DFT results

monoclinic Ga4Sr5 in C2/m was studied in DFT (r2SCAN), where its Re(ε) at 633 nm equals -3.1 and its imaginary relative permittivity (2nk) at 633 nm equals 15.
Y2Ga9Sn in P4/mmm was studied in DFT (r2SCAN), where its Re(ε) at 633 nm equals -34 and its imaginary relative permittivity (2nk) at 633 nm equals 31.
Within r2SCAN+rVV10, Fr2Hg3Po2 in C2/m is found to have a Re(ε) at 633 nm of 6.6 and an imaginary relative permittivity (2nk) at 633 nm of 8.5.
Within DFT (r2SCAN), orthorhombic Pt5Ca2Ge3 in Ibam is found to have a Re(ε) at 633 nm of -4.1 and an imaginary relative permittivity (2nk) at 633 nm of 16.
Within DFT (r2SCAN), tetragonal CuRu5Nb2B2 in P4/mbm is found to have a Re(ε) at 633 nm of 11 and an imaginary relative permittivity (2nk) at 633 nm of 32.
monoclinic Rh2Nb5Ta4 in C2/m was studied in DFT (r2SCAN), where its Re(ε) at 633 nm equals -11 and its imaginary relative permittivity (2nk) at 633 nm equals 31.
La3Pd3Ga8 in Immm was studied in DFT (r2SCAN), where its Re(ε) at 633 nm equals 1.3 and its imaginary relative permittivity (2nk) at 633 nm equals 31.
orthorhombic Co2LaB6 in Immm was studied in DFT (r2SCAN), where its Re(ε) at 633 nm equals 2.3 and its imaginary relative permittivity (2nk) at 633 nm equals 17.
Within DFT (r2SCAN), orthorhombic In2Ag in Cmmm is found to have a Re(ε) at 633 nm of -29 and an imaginary relative permittivity (2nk) at 633 nm of 22.
Within DFT (r2SCAN), hexagonal Sc3SbN2 in P63/mmc is found to have a Re(ε) at 633 nm of -5.5 and an imaginary relative permittivity (2nk) at 633 nm of 9.3.
tetragonal Pt2CoCr in P4/mmm was studied in DFT (r2SCAN), where its imaginary relative permittivity (2nk) at 633 nm equals 38.
tetragonal Cu3MgSr2Ge4 in P-4m2 was studied in DFT (r2SCAN), where its Re(ε) at 633 nm equals -5.9 and its imaginary relative permittivity (2nk) at 633 nm equals 7.1.
orthorhombic Pt2Mg5Y in Immm was studied in DFT (r2SCAN), where its Re(ε) at 633 nm equals -14 and its imaginary relative permittivity (2nk) at 633 nm equals 14.
Within DFT (r2SCAN), LiBi in P4/mmm is found to have a Re(ε) at 633 nm of -16 and an imaginary relative permittivity (2nk) at 633 nm of 1.6.
Within DFT (r2SCAN), tetragonal Sn4Au3RhLa2 in P-4m2 is found to have a Re(ε) at 633 nm of -1.5 and an imaginary relative permittivity (2nk) at 633 nm of 18.
Within r2SCAN+rVV10, trigonal Nb2AuSe4 in P3m1 is found to have a Re(ε) at 633 nm of 14 and an imaginary relative permittivity (2nk) at 633 nm of 6.2.